DFT results

When rhombohedral NbMoN$_{2}$ (R-3m) (pressurized to 9 GPa) is calculated with PBEsol, the density of states within about 0.2 eV of the Fermi level is 0.616 states/eV per atom and the mean Fermi velocity is 5.713 10⁵ m/s.
We ran r2SCAN on an Ag-on-Ca substitution in CaO (1 of 27 replaced) and found that its substitution energy is 6.6 eV.
We ran r2SCAN+rVV10 on Au2TeS (Cm) (at 600 K) and found that its lattice thermal conductivity (a) is 0.83 W/(m K), its lattice thermal conductivity (b) is 3.8 W/(m K) and its lattice thermal conductivity (c) is 2.1 W/(m K).
When cubic Pa$_{2}$Ir$_{6}$B (Fm-3m) is calculated with r2SCAN, the nearest neighbours (Ir–B) is 2.13 Å and the nearest neighbours (Pa–Ir) is 2.93 Å.
When monoclinic P$_{2}$S$_{5}$ (C2/c) is calculated with r2SCAN+rVV10 shifted to the HSE06 gap, the calculated onset above band gap is 0.18 eV, the onset of direct absorption at 10 per μm is 3.03 eV, the direct absorption at 589 nm is 0.00 per μm and the efficiency of an ideal solar cell 0.5 μm thick by direct absorption is 8.9 %.
We ran r2SCAN on orthorhombic La$_{4}$SnCBi (Cmcm) and found that its net spin moment (with spin-orbit coupling) is 0.41 μB per formula unit.
When the (110) surface of HfV2 (I4122) (ending in 2 V over Hf) is calculated with r2SCAN, the work function is 3.6 eV.
We ran r2SCAN+rVV10 on monoclinic SrGe$_{3}$Cl$_{8}$ (Cm) and found that its volume is 28 Å³/atom.
When rhombohedral BiCuTeSe (R3m) is calculated with PBEsol, the net magnetic moment is 0.0 μB/atom.
When rhombohedral Zr$_{2}$RuZn$_{3}$ (R-3m) is calculated with r2SCAN, the absorption of a small sphere in water (400 to 700 nm) is 15 μm²/μm³ and the absorption of a small sphere in water (700 to 1350 nm) is 5.0 μm²/μm³.
When orthorhombic SrV$_{2}$O$_{6}$ (C222) is calculated with r2SCAN (remark: without LO-TO splitting), the highest zone-center phonon frequency is 1001 cm-1.
When monoclinic KAgCo$_{2}$Cl$_{6}$ (C2/c) is calculated with r2SCAN+U+rVV10, the largest spin moment within a sphere is 2.56 μB and the best other order less best altermagnet is -0.2 meV per magnetic atom.
When trigonal Cd$_{3}$Pb$_{3}$S$_{2}$Se$_{4}$ (P3m1) is calculated with r2SCAN, the mean electron effective mass is 0.87 m_e.
We ran PBE0 on the vacancy-H pair (V$_{N}$–H$_{i}$) in AlN (remark: the atom fills the vacancy) and found that its transition level above valence band (+2/0) is 3.56 eV.
When interstitial N in Hg2ZnSe3 (Cc) is calculated with r2SCAN+rVV10, the binding energy of one added N atom is -3.13 eV, the volume that one added N atom takes up is 9.2 Å³ and the change of the cell's net moment with one N atom added is 1.07 μB.
We ran HSE06 on the (100) face of alpha-Ca$_{3}$Al$_{2}$N$_{4}$ (top layer Ca, then N, from the bulk band edges) and found that its surface electron affinity is 0.7 eV.
When orthorhombic BaSrCu$_{2}$Sn$_{4}$ (Amm2) is calculated with r2SCAN, the elastic constant (C44) is 30.3 GPa, the elastic constant (C55) is 41.8 GPa and the elastic constant (C66) is 33.8 GPa.
We ran r2SCAN on the 121Sb Mössbauer spectrum of LaYSbO2 (I4mm) and found that its isomer shift against InSb (Sb) is -0.48 mm/s, its quadrupole coupling (Sb) is 15.89 mm/s, its field gradient Vzz (Sb) is -36.2 ×10²¹ V/m² and its field gradient's asymmetry (Sb) is 0.00.
When orthorhombic LaPt$_{4}$Hg (Cmmm) is calculated with r2SCAN, the density is 15.74 g/cm³, the energy above competing phases is 137 meV/atom, the cohesive energy is 5.24 eV/atom and the states at Fermi level is 0.45 per eV per atom.
We ran r2SCAN, against HSE06's band edges on interstitial Be in zircon-type ScPO$_{4}$ and found that its defect's donor level, below the conduction-band bottom is 1.29 eV, its defect's acceptor level, above the valence-band top is 6.00 eV and its defect's deepest level, from the nearer band edge is 1.29 eV.
We ran r2SCAN+rVV10 on monoclinic La$_{6}$Bi$_{2}$SbSe$_{3}$ (C2/m) and found that its field gradient Vzz (Bi) is 3.34 ×10²¹ V/m², its field gradient's asymmetry (Bi) is 0.08, its quadrupole coupling size (Bi) is 34.0 MHz, its highest NQR line (Bi) is 5.67 MHz, its field gradient Vzz (Sb) is 1.83 ×10²¹ V/m² and its field gradient's asymmetry (Sb) is 0.17.
When Nb2NiZn (P4/mmm) is calculated with r2SCAN, the reflectance (450 nm) is 54 %, the reflectance (550 nm) is 51 %, the reflectance (633 nm) is 53 % and the reflectance (650 nm) is 52 %.
When orthorhombic Ti$_{3}$Nb$_{3}$Ir$_{2}$ (Pmm2) is calculated with PET-OMat-S (machine-learned potential), the lowest optical phonon at the zone centre (negative if imaginary) is 118.1 cm⁻¹.
When the (100) face of orthorhombic Pt$_{2}$HfSi (Cmcm) (top layer Pt$_{2}$HfSi, then Pt$_{2}$HfSi) is calculated with r2SCAN, the tensile surface stress averaged over directions is 1.6 N/m.